Calculated properties

We ran PBEsol+DMFT on Ag4Ru5 (space group I4/mmm, no. 139) and found that its electronic heat capacity coefficient γ is 24.867 mJ/(mol K²).

When LaNi2SiN (space group Cmcm, no. 63) is calculated with PBEsol+DMFT, the electronic heat capacity coefficient γ is 4.980 mJ/(mol K²).

When a Ni2H(10-11) slab (space group P-3m1, no. 164) (film thickness 9.6 Å) is calculated with PBEsol+DMFT, the electronic heat capacity coefficient γ is 31.29 mJ/(mol K²).

When a Ni4Cu5(110) slab (space group I4/mmm, no. 139) (film thickness 10.5 Å) is calculated with PBEsol+DMFT, the electronic heat capacity coefficient γ is 155.79 mJ/(mol K²).

When a (0001) slab of Fe2Co3 (thickness ≈ 10 Å, indexed as {111} in the underlying cubic cell) is calculated with PBEsol+DMFT (remark: not the ground state), the electronic heat capacity coefficient γ is 86.10 mJ/(mol K²).

We ran PBEsol+DMFT on V4GePN2 (space group P-6m2, no. 187) and found that its electronic heat capacity coefficient γ is 19.680 mJ/(mol K²).

When Ti2PS2 (space group R-3m, no. 166) is calculated with PBEsol+DMFT, the electronic heat capacity coefficient γ is 6.920 mJ/(mol K²).

We ran PBEsol+DMFT on W2VSi2Ge (space group Cmmm, no. 65) and found that its electronic heat capacity coefficient γ is 10.968 mJ/(mol K²).

When RuCo2Cu4Au2 (space group Immm) is calculated with PBEsol+DMFT, the electronic heat capacity coefficient γ is 151.56 mJ/(mol K²).

When Hf2CrIn (space group P4/mmm, no. 123) is calculated with PBEsol+DMFT, the electronic heat capacity coefficient γ is 7.640 mJ/(mol K²).

We ran PBEsol+DMFT on NiAs2 (space group C2/c, no. 15) (in the unit cell of PdAs2) and found that its electronic heat capacity coefficient γ is 5.415 mJ/(mol K²).

When Co6Al (space group R-3, no. 148) (at p = 6 GPa) is calculated with PBEsol+DMFT, the electronic heat capacity coefficient γ is 224.42 mJ/(mol K²).